First-principles data

rhombohedral MgPtF6 (R-3) by DFT (r2SCAN) => number of electrons in occupied 5d states per Pt atom 7.3, normalized first moment of the occupied Pt 5d projected density of states about the VBM -3.17 eV, number of electrons in occupied 2p states per F atom 5.6, normalized first moment of the occupied F 2p projected density of states about the VBM -3.54 eV
rhombohedral KNa2Au3P2 (R-3m), applied [1-100]–[0001] shear of +1.5% by DFT (PBEsol) (remark: without LO-TO splitting) => highest Γ-point phonon frequency 357 cm⁻¹
trigonal BaCa2S3 (P-3m1) by r2SCAN+rVV10 => n-type DOS effective mass 1.1 m_0, effective density of states at the conduction band edge at 300 K 2.9e+19 cm⁻³, energy separation to the next conduction band 1.72 eV, hole effective mass 0.85 m_0, DOS effective mass m*_DOS (holes) 0.84 m_0, hole effective density of states (Nv) at 300 K 1.9e+19 cm⁻³
monoclinic FrTiBr3 (C2/m) by r2SCAN+U+rVV10 shifted to the HSE06 gap => calculated onset energy in excess of the band gap E_g 0.30 eV, photon energy hν at the 10 per micron onset of direct absorption 2.69 eV, linear absorption coefficient (direct transitions, 589 nm) 0.00 per μm, theoretical maximum power conversion efficiency of a 0.5 μm thick solar cell from direct absorption 9.2 %
tetragonal EuAu2Ge2 (I4/mmm) by DFT (r2SCAN) => single-crystal elastic constant C11 130 GPa, single-crystal elastic constant C12 35.2 GPa, single-crystal elastic constant C13 75.2 GPa, single-crystal elastic constant C33 134 GPa, single-crystal elastic constant C44 33.7 GPa, single-crystal elastic constant C66 10.9 GPa
hexagonal Y6VBi2 (P-62m) by r2SCAN+rVV10 => shortest Y–V bond length 2.97 Å, shortest Y–Bi bond length 3.23 Å
tetragonal Ga4Si (I4/m) by DFT (r2SCAN) => volume per atom 17.5 Å³ per atom
tetragonal Mg4In15Sn (P4/mmm) by DFT (r2SCAN) => plasma energy ħω_p 6.97 eV, rms electron group velocity at E_F 11.1 ×10⁵ m/s, bulk resistivity × electron mean free path 11.9 ×10⁻¹⁶ Ω m², minimum plasma frequency 6.40 eV, largest principal plasma frequency 7.24 eV, product of bulk resistivity and mean free path (ρ_0λ) along the optimal axis 11.0 ×10⁻¹⁶ Ω m²
ullmannite-type BiIrTe, holes in the valence band by HSE06 + spin-orbit coupling => (PF/τ)_max (300 K) 14 ×10¹⁰ W/(m K² s), (PF/τ)_max (600 K) 40 ×10¹⁰ W/(m K² s), (PF/τ)_max (900 K) 59 ×10¹⁰ W/(m K² s)
triclinic MnI4 (P-1), neutral Mn self-interstitial, 30-atom supercell, Mn-rich conditions by rVV10 => energy of formation -1.04 eV
monoclinic V2Rh5Pt5 (C2/m) by DFT (r2SCAN) => single-crystal elastic constant C44 179 GPa, single-crystal elastic constant C55 161 GPa, single-crystal elastic constant C66 169 GPa, single-crystal elastic constant C15 -4.9 GPa, single-crystal elastic constant C25 3.1 GPa, single-crystal elastic constant C35 -9.3 GPa
orthorhombic C2HCl5 (Pnma), uniaxial [001] strain of +2.4% by DFT (LDA) => conduction-band effective mass 2.06 m_0
trigonal Ca3ScAl8 (P3m1) by DFT (r2SCAN) => EFG V_zz (Sc) 0.27 ×10²¹ V/m², EFG asymmetry parameter η at the Sc site 0.00, absolute value of eQV_zz/h at the scandium nucleus 1.42 MHz, highest Sc NQR frequency 0.304 MHz
Mn2Pd5Pt (Pbam) by DFT (r2SCAN) => orbital-resolved DOS at E_F for Mn 3d (eV⁻¹ per Mn atom) 0.23, orbital-resolved DOS at E_F for Pd 4d (eV⁻¹ per Pd atom) 0.82, orbital-resolved DOS at E_F for Pt 5d (eV⁻¹ per Pt atom) 0.97
Fe2Zn3 (P-3m1) by hybrid DFT (HSE06) => density of states N(E) averaged over approximately E_F ± 0.2 eV 0.382 states/eV per atom, spin polarization near E_F -18.91 %, largest single-site spin moment (m_max) 2.982 Bohr magnetons
monoclinic Mo4Mn5CrFe2 (C2/m) by SevenNet-l3i5 (machine-learned potential) => formation energy 0.01 eV/atom
tetragonal AgGa5Se4S4 (P-42m), holes in the valence band by r2SCAN + spin-orbit coupling (remark: The undoped crystal's own electrons and holes change the coefficient by 10 μV/K or more up to 10¹⁸ per cm³ at 900 K, and the second set's often at heavier doping and lower temperature too. Those values hang on the gap, and on giving electrons and holes the same relaxation time. r2SCAN usually makes a gap too narrow. HSE06 gives these bands a gap of 1.49 eV) => Seebeck coefficient α for a doping density of 1e+18/cm³ at 300 K 626 uV/K, Seebeck coefficient α for a doping density of 1e+19/cm³ at 300 K 428 uV/K, Seebeck coefficient α for a doping density of 1e+20/cm³ at 300 K 230 uV/K, Seebeck coefficient α for a doping density of 1e+21/cm³ at 300 K 54 uV/K
SrGeTeO6 (P312), interstitial Te by r2SCAN with HSE06 band edges (remark: further charges may be stable) => number of unpaired electrons per defect of charge +4 0.00, number of unpaired electrons per defect of charge +3 1, number of unpaired electrons per defect of charge +2 0.00, number of unpaired electrons per defect of charge +1 1, number of unpaired electrons per defect of charge 0 0.00
3R-MoSSe (R3m), +1.5% biaxial strain in the (0001) plane by GFN1-xTB (tight binding) (remark: doubtful: it relaxed to a cell whose proportions differ from the given one's by over 8%) => ΔE vs. the undeformed cell 4.431 meV atom⁻¹, average in-plane normal stress (+ tensile, − compressive) 2.451 GPa
tetragonal TaNbC2 (P4/nmm) by DFT (PBEsol) => magnetic moment per atom 0.00 Bohr magnetons per atom
antiperovskite Sc3InN by MN15-L => calculated energy band gap 0.00 eV
orthorhombic SrMgAgIn2 (Imm2) by DFT (r2SCAN) => plasma energy ħω_p 5.28 eV, rms electron group velocity at E_F 7.56 ×10⁵ m/s, bulk resistivity × electron mean free path 13.8 ×10⁻¹⁶ Ω m², minimum plasma frequency 5.15 eV, largest principal plasma frequency 5.40 eV, product of bulk resistivity and mean free path (ρ_0λ) along the optimal axis 12.7 ×10⁻¹⁶ Ω m²
rhombohedral Rb2KPu3O12 (R-3m) by DFT (r2SCAN) => formation energy -2.38 eV/atom
Nb2CSb MAX phase (P63/mmc) by DFT (r2SCAN) (remark: metallic, and in good metals electrons carry most of the heat) => electronic contribution to the thermal conductivity at 300 K (Wiedemann–Franz law) 19 W/(m K), bulk/shear modulus ratio 2.12, longitudinal acoustic velocity 5.92 km/s, transverse sound velocity 3.19 km/s, mean acoustic wave velocity 3.56 km/s, Debye characteristic temperature 421 K, minimum lattice thermal conductivity κ_min 1.1 W/(m K)
rhombohedral SrPtF6 (R-3m) by DFT (r2SCAN) => energy above the convex hull 9 meV atom⁻¹, cohesive energy of the solid 4.22 eV/atom, crystallographic density D_x 6.19 g/cc, energy of formation including the spin-orbit interaction -2.643 eV/atom
monoclinic NaAgZrSe3 (P21/m) by DFT (r2SCAN) => conduction-band effective mass 0.73 m_0
triclinic Sr4Hf3ZrO12 (P-1), neutral Zr monovacancy, μ_Zr at the Zr-rich limit by DFT (r2SCAN) => ΔM_tot 0.0 Bohr magnetons
Nb5Al (Cmmm) by DFT (r2SCAN) => crystallographic density D_x 7.71 g/cc, formation energy with respect to competing phases 43 meV atom⁻¹, cohesive energy of the solid 6.07 eV/atom, density of states at the Fermi energy 0.84 per eV per atom
tetragonal Pb2MoWO8 (I-4) by WC (remark: doubtful: it includes the strain energy of another functional's geometry) => formation energy -1.89 eV/atom
melt-quenched amorphous 30.7In2O3–39.2ZnO–18.3WO3–11.8SnO2 (mol%) by r2SCAN+rVV10 (remark: a learned potential made the glass) => dens. 6.661 g/cc, Young's modulus of elasticity 93.700 GPa, average coordination number of the cations 5.288, mean bond length ⟨d⟩ 2.070 Å, ΔE_f -1.837 eV/atom
rock-salt ScS (Fm-3m), (210) surface by DFT (r2SCAN) => WF 2.65 eV
orthorhombic Al2AmS4 (Cccm) by DFT (r2SCAN) => energy above the convex hull 0.0 meV atom⁻¹, cohesive energy of the solid 4.61 eV/atom, crystallographic density D_x 4.42 g/cc, energy of formation including the spin-orbit interaction -1.543 eV/atom